Compound  Symmetry  System  Theory  Result
Hf2TiRu  P4/mmm  -  r²SCAN  main component Vzz of the EFG tensor at Hf -1.90 ×10²¹ V/m²; Hf quadrupolar asymmetry parameter ηQ 0.00; abs(CQ) for Hf 155 MHz; highest zero-field quadrupole resonance frequency of the Hf nuclei 33.2 MHz; main component Vzz of the EFG tensor at Ti 2.66 ×10²¹ V/m²; Ti quadrupolar asymmetry parameter ηQ 0.00
Ba2CaPt7Al2  R-3m  -  r²SCAN  abs(CQ) for Ca 2.06 MHz; highest zero-field quadrupole resonance frequency of the Ca nuclei 0.441 MHz; main component Vzz of the EFG tensor at Al -2.93 ×10²¹ V/m²; Al quadrupolar asymmetry parameter ηQ 0.00; abs(CQ) for Al 10.4 MHz; highest zero-field quadrupole resonance frequency of the Al nuclei 3.12 MHz
BaYIn₂  P4/mmm  -  r²SCAN  average Ba Bader charge 1.11 e; average Y Bader charge 1.47 e; average In Bader charge -1.29 e
InPuVCl₆  P3̄1c  -  r²SCAN+U  energy above the hull (EAH) 39 meV atom⁻¹; calculated density 3.72 g/cm³
Cr₃AlB₄  Pmmm  -  r²SCAN+DMFT at 600 K with a fixed double counting  relative DMFT spectral weight of the magnetic ions at the poorer gap edge (taken as 0 for no gap or a gap set by a wide band) 0.00 %; average long-lived magnetic moment of the Cr atoms from DMFT 0.23 Bohr magnetons
MnAl₂WO₈  Cmmm  -  r²SCAN+U  average Mn Bader charge 2.05 e; average Al Bader charge 2.60 e; average W Bader charge 3.27 e; average O Bader charge -1.32 e
In13Bi3  Amm2  -  r²SCAN  Fermi-level density of states 0.39 per eV per atom
hexagonal ZrO(101̄1)  -  10.4 Å film  GGA-PBEsol  electronic density of states near the Fermi level (within about 0.2 eV) 0.270 states/eV per atom
Ba₈In  I4/mmm  -  r²SCAN  magnetic moment 0.00 μ_B/atom
Cu₂SeF  C2/m  -  r²SCAN  number of 3d electrons per copper atom in filled states 9.6; occupied Cu 3d band center relative to the Fermi level -2.04 eV; number of 4p electrons per selenium atom in filled states 4.7; occupied Se 4p band center relative to the Fermi level -3.94 eV; number of 2p electrons per fluorine atom in filled states 5.7; occupied F 2p band center relative to the Fermi level -5.11 eV
Zn6Sn5Sb12  I-43m  -  r²SCAN  formation enthalpy 0.01 eV/atom
Gd₂SnI₂  P3̄m1  -  r²SCAN+rVV10  average Gd Bader charge 1.62 e; average Sn Bader charge -1.84 e; average I Bader charge -0.70 e